{"compound": "potassium sodium osmium oxide (K3NaOsO6)", "space_group": "No. 167", "method": "r2SCAN", "formation energy from the elements [eV/atom]": -1.58}
{"compound": "strontium metasilicate", "space_group": "No. 2", "method": "HSEsol", "formation energy from the elements [eV/atom]": -3.19, "experimental value": "SrSiO3 (C2/c): formation enthalpy -1633.9 kJ/mol, or -3.3868 eV/atom (298 K)"}
{"compound": "Tl-Cu-Bi compound TlCu2Bi", "space_group": "No. 59", "method": "WC", "formation energy from the elements [eV/atom]": 0.24}
{"compound": "MgPdAgAl", "space_group": "F-43m", "method": "r2SCAN", "formation energy from the elements [eV/atom]": -0.50}
{"compound": "Sc-Rh-Al compound Sc6RhAl5", "space_group": "No. 65", "method": "r2SCAN", "formation energy from the elements [eV/atom]": -0.56}
{"compound": "SbF3", "space_group": "Ama2", "method": "HSE06", "formation energy from the elements [eV/atom]": -2.37, "experimental value": "formation enthalpy -2.36 eV/atom (298 K)"}
{"compound": "lithium palladium hydride (Li2PdH2)", "space_group": "No. 139", "method": "r2SCAN", "formation energy from the elements [eV/atom]": -0.46}
{"compound": "AgInTe2", "space_group": "P3m1", "method": "MACE-MPA-0 (machine-learned potential)", "formation energy from the elements [eV/atom]": -0.27, "experimental value": "AgInTe2 (I-42d): formation enthalpy -123 kJ/mol"}
{"compound": "barium manganese tantalum oxide (Ba2MnTaO6)", "space_group": "No. 62", "method": "r2SCAN+U", "formation energy from the elements [eV/atom]": -3.07}
{"compound": "In-Ga-Sn compound InGa2Sn", "space_group": "No. 123", "method": "HSE06", "formation energy from the elements [eV/atom]": 0.12}
{"compound": "LaSc4Si4", "space_group": "P212121", "method": "r2SCAN", "formation energy from the elements [eV/atom]": -0.81}
{"compound": "hafnium silicide (Hf8Si)", "space_group": "No. 139", "method": "r2SCAN", "formation energy from the elements [eV/atom]": -0.09}
{"compound": "Gd2Mo3O12", "space_group": "C2/c", "method": "r2SCAN", "formation energy from the elements [eV/atom]": -2.70}
{"compound": "ZrNbPd14", "space_group": "P4/mmm", "method": "r2SCAN", "formation energy from the elements [eV/atom]": -0.36}
{"compound": "Mg2SiGeSe6", "space_group": "No. 146", "method": "PET-OMAD-S (machine-learned potential)", "formation energy from the elements [eV/atom]": -0.57}
{"compound": "Sc-Co-Al compound Sc5Co6Al", "space_group": "No. 65", "method": "r2SCAN", "formation energy from the elements [eV/atom]": -0.31}